Computed values

compound  symmetry  case  functional  remark  result
Li3FeAl2O6  C2/m  -  HSE  the magnetic order is undecided  site magnetic moment (max.) 4.02 Bohr magnetons; saturation magnetization 0.00 T; lowest energy among non-FM spin configurations, referenced to FM 0.0 meV per magnetic atom
InGa2N3  Cc  -  r²SCAN  -  average LO phonon energy 82 meV
C2SnTi3 MAX phase  -  -  r²SCAN  -  Fermi-level DOS including spin-orbit effects 0.33 per eV per atom
Co2FeAl4  I4mm  -  r2SCAN+rVV10  doubtful: it includes the strain energy of another functional's geometry  E_f -0.23 eV/atom
Mg4SSe2Te  P-4m2  vacancy on the Se sublattice (VSe)  r2SCAN+rVV10 with HSE06 band edges  further charges may be stable  ZPL energy for electron capture by the +2 charge state 1.60 eV; relaxation energy E_rel (electron capture, initial charge +2) 1.16 eV; mean phonon energy ħω for electron capture at q = +2 17 meV; Huang–Rhys factor S (lower bound, electron capture, q = +2) 68.9; classical ΔEb for nonradiative electron capture at charge +2 0.04 eV
In2NbO8V  P2  -  GGA-PBEsol  -  Debye temperature derived from elastic moduli 452.5 K
InLa2PtZn  P2_1/m  -  r²SCAN  -  absorptive part of the interband relative permittivity at 3 eV 10; absorptive part of the interband relative permittivity at 5 eV 7.9
FeCoPdNi  P4mm  (110) surface, 7.2 Å film  HSE  -  calculated band gap Eg 0.00 eV